Calculated properties

According to PBEsol, GaPbSiH (P3m1) has a V/N of 17.8 A^3/atom.

According to r2SCAN+rVV10, IrTcB4 (Pmma) has a net magnetic moment μ of 0.00 Bohr magnetons per atom.